First-principles data

formula  space group  case  theory  result  measured
ordered CdSnSb0.5As1.5  #5  electrons as charge carriers  HSE06+SOC  peak relaxation-time-normalized power factor at 300 K 0.47 ×10¹⁰ W/(m K² s); peak relaxation-time-normalized power factor at 600 K 1.6 ×10¹⁰ W/(m K² s); peak relaxation-time-normalized power factor at 900 K 4.2 ×10¹⁰ W/(m K² s)  -
InZnCd4Cu2S8  #111  -  r2SCAN meta-GGA  mass per unit volume 4.67 g/cc; decomposition energy ΔE_d (compound minus competing phases) 46 meV atom⁻¹; cohesion energy 3.16 eV/atom; DOS at the Fermi level 0.33 per eV per atom  -
CsZr6CI14  Cmce  -  r2SCAN+rVV10  I 5p electron count per atom (filled states) 5.3; centroid of the occupied I 5p PDOS (E_VBM = 0) -3.73 eV  -
CuHfSc2  #123  +0.5% uniaxial deformation along [001]  r2SCAN meta-GGA  near-Fermi-level density of states (DOS, window half-width ≈ 0.2 eV) 1.019 states/eV per atom; ⟨v_F⟩ 2.828 10⁵ m/s; strain energy E_s 0.121 meV atom⁻¹; uniaxial stress σ (positive in tension) 0.483 GPa  -
La2Ni2O5  P42/m  -  r2SCAN+U  root-mean-square displacement of La along one axis at 0 K 0.032 Å; root-mean-square displacement of Ni along one axis at 0 K 0.037 Å; root-mean-square displacement of O along one axis at 0 K 0.054 Å  -
U2O3Br4  #12  -  r2SCAN+rVV10  magnetic moment 0.00 μB/atom  -
Pu2GaKCl8  #10  -  r2SCAN+U  formation energy relative to the convex hull 98 meV atom⁻¹; mass per unit volume 3.73 g/cc  -
Co3Y  #166  -  r2SCAN meta-GGA  lattice parameter along the a axis 5.033 Å; lattice constant c 24.04 Å; mass per unit volume 7.530 g/cc; mean distance to the closest neighbouring atom 2.501 Å  a = 5.005, c = 24.27 Å (PuNi3 type)